Simulation summary

Sr2SiO3Cl2(100) slab (space group I4/m), top layer a half-occupied layer of Sr4O4Cl2, then Si; DFT-r2SCAN; occupied surface-state energy relative to the VBM 0.19 eV; empty surface state depth below EC 0.82 eV; azimuthally averaged tensile surface stress -0.3 N/m
CaNiVO(PO4)2(100) slab (space group Pnma), top layer a half-occupied layer of O, then P, Ca, O, O, a half-occupied layer of O and V; r2SCAN+U; occupied surface-state energy relative to the VBM 0.97 eV; azimuthally averaged tensile surface stress 1.3 N/m
K2S2O8(010) slab (space group P-1), top layer O, then K; DFT-r2SCAN; occupied surface-state energy relative to the VBM 0.37 eV; azimuthally averaged tensile surface stress 0.4 N/m
barium indium niobium oxide Ba4InNbO8 (space group Cmmm), (010)-oriented surface, top layer O, then Ba2O; DFT-r2SCAN; occupied surface-state energy relative to the VBM 0.26 eV; azimuthally averaged tensile surface stress 1.4 N/m
calcium magnesium nitride CaMg2N2 (space group P-3m1), (10-12)-oriented surface, top layer N, then Mg; DFT-r2SCAN; occupied surface-state energy relative to the VBM 0.18 eV; empty surface state depth below EC 1.18 eV; azimuthally averaged tensile surface stress 0.6 N/m
GeSiS4(001) slab (space group I-4), top layer a half-occupied layer of Ge, then 2 S; DFT-r2SCAN; occupied surface-state energy relative to the VBM 0.60 eV; azimuthally averaged tensile surface stress 0.7 N/m
scandium zirconium molybdenum oxide Sc2ZrMoO8 (space group Cmmm), (100)-oriented surface, top layer O, then O; DFT-r2SCAN; occupied surface-state energy relative to the VBM 0.18 eV; azimuthally averaged tensile surface stress 0.5 N/m
Sr3Te2Se(10-11) slab (space group P-3m1), top layer a half-occupied layer of Sr, then Te, Sr and Se; r2SCAN+rVV10; occupied surface-state energy relative to the VBM 0.13 eV; azimuthally averaged tensile surface stress 0.2 N/m